Calculated properties

formula, symmetry, system, theory, remark, result
CaBiCuS3, P21/m, -, r2SCAN+SOC, "The undoped crystal's own electrons and holes change the coefficient by 10 μV/K or more up to 10¹⁹ per cm³ at 600 K and up to 10²⁰ at 900 K, and the second set's often at heavier doping and lower temperature too. Those values, of which some even have their sign reversed, hang on the gap, and on giving electrons and holes the same relaxation time. r2SCAN usually makes a gap too narrow. HSE06 gives these bands a gap of 1.22 eV", 300 K intrinsic carrier concentration 1.3e+15 per cm³; 600 K intrinsic carrier concentration 8.9e+17 per cm³; 900 K intrinsic carrier concentration 9.9e+18 per cm³
Y6AsP2Se3, No. 12, -, r2SCAN, -, elastic constant C46 -9.1 GPa
Li8CeO6, No. 148, mobile holes (h⁺), r2SCAN+SOC, -, thermopower at room temperature for a doping level of 1e+18 cm⁻³ 748 μV/K; thermopower at room temperature for a doping level of 1e+19 cm⁻³ 550 μV/K; thermopower at room temperature for a doping level of 1e+20 cm⁻³ 352 μV/K; thermopower at room temperature for a doping level of 1e+21 cm⁻³ 159 μV/K
Zn2PN3, No. 36, -, r2SCAN, -, bulk modulus K 195 GPa